Computed values

We ran r²SCAN on C1 Ge5 Si6 (Cm, monoclinic) and found that its volume of the conventional unit cell (24 atoms) is 456.0 Å³.
We ran r²SCAN+rVV10 on Ag1 Ir2 La4 (R-3m, rhombohedral) and found that its volume of the conventional unit cell (hexagonal axes, Z = 3) is 644.9 Å³.
When Ho6 Sc1 Se8 (Fm-3m, cubic) is calculated with r²SCAN, the volume of the conventional unit cell (60 atoms) is 1457 Å³.
When Ga3 Mg1 P5 Sn1 (P1, triclinic) is calculated with r²SCAN, the volume of the conventional unit cell (10 atoms) is 220.4 Å³.
We ran r²SCAN+rVV10 on As2 Ba1 Eu1 Mg1 (Cmc2_1, orthorhombic) and found that its volume of the conventional unit cell (20 atoms) is 579.8 Å³ and its volume per atom is 28.99 Å³.
We ran r²SCAN on Al1 La3 S6 (P3m1, trigonal) and found that its volume of the conventional unit cell (Z = 1) is 248.4 Å³.
We ran r²SCAN on Al1 Mg3 Pd3 (R-3m, rhombohedral) and found that its volume of the conventional unit cell (hexagonal axes) is 359.1 Å³ and its number of formula units Z is 3.
We ran r²SCAN+rVV10 on Al1 Cl4 In1 (P2_1/c, monoclinic) and found that its volume of the conventional unit cell is 677.8 Å³, its number of formula units Z is 4 and its volume per atom is 28.24 Å³.
When Zn2Ni2TiSiO8 (Imm2) is calculated with CHGNet 0.3.0 (machine-learned potential), the volume of the conventional unit cell is 291.7 Å³ and the number of atoms in the cell is 28.
We ran LDA on Ga1 Se3 Sn1 (P-31m, trigonal) and found that its volume of the conventional unit cell is 248.8 Å³ and its number of atoms in the cell is 10.
When Ir1 Rb1 S2 (R3m, rhombohedral) is calculated with r²SCAN, the volume of the conventional unit cell (hexagonal axes, Z = 3) is 254.8 Å³.
When Rb2 Te2 Zn1 (Ibam, orthorhombic) is calculated with r²SCAN+rVV10, the volume of the conventional unit cell (20 atoms) is 759.0 Å³.
When F6 Li1 Rb1 Ru1 (P312, trigonal) is calculated with SevenNet-0 (machine-learned potential), the volume of the conventional unit cell (9 atoms) is 152.8 Å³.
We ran r²SCAN+D3(BJ) on Cs3BiSbBr9 (P3m1) and found that its volume of the conventional unit cell is 528.5 Å³ and its number of formula units Z is 1.
We ran optB86b-vdW on Fe1 Ir7 (Fm-3m, cubic) (remark: not the ground state) and found that its volume of the conventional unit cell is 451.6 Å³, its number of atoms in the cell is 32 and its volume per atom is 14.11 Å³.
When Mn1 Te2 (Pa-3, cubic) is calculated with PBE, the volume of the conventional unit cell is 298.7 Å³ and the number of formula units Z is 4.
When Al1 Ga1 In1 P3 (Cm, monoclinic) is calculated with MACE-MPA-0 (machine-learned potential), the volume of the conventional unit cell (Z = 4) is 545.4 Å³.
We ran r²SCAN+rVV10 on CuInHfTe3 (Cmcm) and found that its volume of the conventional unit cell (Z = 4) is 645.6 Å³.
When Ag2 B1 Rh4 Sc2 (I4/mmm, tetragonal) is calculated with LDA, the volume of the conventional unit cell (18 atoms) is 256.0 Å³ and the volume per atom is 14.22 Å³.
When O12 Re1 W3 (Amm2, orthorhombic) is calculated with PET-OMAD-S (machine-learned potential), the volume of the conventional unit cell is 438.2 Å³ and the number of atoms in the cell is 32.
We ran PBEsol on orthorhombic OsB2 (Pmmn, orthorhombic) and found that its volume of the conventional unit cell (Z = 2) is 54.29 Å³ and its volume per atom is 9.048 Å³.
We ran PET-OMat-S (machine-learned potential) on Fe4 Ta4 Ti3 V1 (P2/m, monoclinic) and found that its volume of the conventional unit cell (Z = 1) is 175.9 Å³ and its volume per atom is 14.66 Å³.
When Ca5 Cd1 O6 (C2/m, monoclinic) is calculated with r²SCAN, the volume of the conventional unit cell (Z = 2) is 326.6 Å³ and the volume per atom is 13.61 Å³.
We ran r²SCAN on Au4 Ir1 Zn5 (P4/mmm, tetragonal) and found that its volume of the conventional unit cell (Z = 1) is 151.8 Å³.
We ran PET-OMat-S (machine-learned potential) on Cd3 Pb3 S2 Se4 (P-3m1, trigonal) and found that its volume of the conventional unit cell (Z = 1) is 309.9 Å³.
We ran rev-vdW-DF2 on Mn3 Sn1 (P6_3/mmc, hexagonal) and found that its volume of the conventional unit cell (8 atoms) is 111.4 Å³.
We ran r²SCAN on Mo1 Ni1 P8 (P-31c, trigonal) and found that its volume of the conventional unit cell is 295.0 Å³ and its number of atoms in the cell is 20.
We ran PBEsol on Ca1 Ga6 Ni1 Pd3 (P-6m2, hexagonal) and found that its volume of the conventional unit cell is 176.8 Å³ and its number of formula units Z is 1.
When Al1 Ga3 In2 Sb6 (P3m1, trigonal) is calculated with PET-MAD-S 1.6 (machine-learned potential), the volume of the conventional unit cell is 372.0 Å³ and the number of formula units Z is 1.
When Cu5Sn (F-43m) is calculated with PBEsol, the volume of the conventional unit cell is 317.1 Å³ and the number of atoms in the cell is 24.
We ran optB86b-vdW on As1 Sb4 Te7 (P-3m1, trigonal) and found that its volume of the conventional unit cell is 376.4 Å³, its number of formula units Z is 1 and its volume per atom is 31.37 Å³.
We ran r²SCAN+rVV10 on Li2 O4 Si1 Sr1 (P3_121, trigonal) and found that its volume of the conventional unit cell (Z = 3) is 267.8 Å³.